Calculated properties

Within G0W0@r2SCAN, AuSb (Fm-3m) is found to have a τe at 2 eV (G₀W₀) of 5.9 fs, a λ_IMFP of electrons at an energy of 2 eV (G0W0) of 8.0 nm, a λ_IMFP of electrons at an energy of 5 eV (G0W0) of 2.8 nm, a hot-hole lifetime at 2 eV (G0W0) of 8.1 fs and a hole λ_inel (2 eV, G₀W₀) of 9.5 nm.

Within G0W0@r2SCAN, Y5AsTe4 (I4/mmm) (start: r²SCAN) is found to have a τe at 2 eV (G₀W₀) of 4.4 fs, a λ_IMFP of electrons at an energy of 2 eV (G0W0) of 1.7 nm, a hot-hole lifetime at 2 eV (G0W0) of 14.0 fs, a hole λ_inel (2 eV, G₀W₀) of 5.7 nm and a λ_IMFP of electrons at an energy of 5 eV (G0W0) of 0.6 nm.

Co4ZnSi3 (R3) was studied in G0W0@r2SCAN, where its τe at 2 eV (G₀W₀) equals 6.6 fs, its λ_IMFP of electrons at an energy of 2 eV (G0W0) equals 2.2 nm, its λ_IMFP of electrons at an energy of 5 eV (G0W0) equals 1.9 nm, its hot-hole lifetime at 2 eV (G0W0) equals 3.7 fs and its hole λ_inel (2 eV, G₀W₀) equals 0.4 nm.

Within G0W0@r2SCAN, MoHS (R3m) is found to have a τe at 2 eV (G₀W₀) of 3.3 fs, a λ_IMFP of electrons at an energy of 2 eV (G0W0) of 1.0 nm, a λ_IMFP of electrons at an energy of 5 eV (G0W0) of 0.4 nm, a hot-hole lifetime at 2 eV (G0W0) of 4.8 fs and a hole λ_inel (2 eV, G₀W₀) of 0.8 nm.

Within G0W0@r2SCAN, B2 ScAl is found to have a τe at 2 eV (G₀W₀) of 3.5 fs, a λ_IMFP of electrons at an energy of 2 eV (G0W0) of 1.2 nm, a λ_IMFP of electrons at an energy of 5 eV (G0W0) of 0.5 nm, a hot-hole lifetime at 2 eV (G0W0) of 6.0 fs and a hole λ_inel (2 eV, G₀W₀) of 3.6 nm.

Sr2Pd (Pnma) was studied in G0W0@r2SCAN, where its τe at 2 eV (G₀W₀) equals 3.5 fs and its λ_IMFP of electrons at an energy of 2 eV (G0W0) equals 0.8 nm.

WMo3 (Fm-3m) was studied in G0W0@r2SCAN, where its τe at 2 eV (G₀W₀) equals 12.3 fs, its λ_IMFP of electrons at an energy of 2 eV (G0W0) equals 6.1 nm, its λ_IMFP of electrons at an energy of 5 eV (G0W0) equals 1.6 nm, its hot-hole lifetime at 2 eV (G0W0) equals 14.6 fs and its hole λ_inel (2 eV, G₀W₀) equals 7.5 nm.

Within G0W0@r2SCAN, Ag4Au3Zn (P4/mmm) (start: r²SCAN) is found to have a τe at 2 eV (G₀W₀) of 14.4 fs, a λ_IMFP of electrons at an energy of 2 eV (G0W0) of 19.7 nm, a hot-hole lifetime at 2 eV (G0W0) of 18.0 fs, a hole λ_inel (2 eV, G₀W₀) of 14.5 nm and a λ_IMFP of electrons at an energy of 5 eV (G0W0) of 4.3 nm.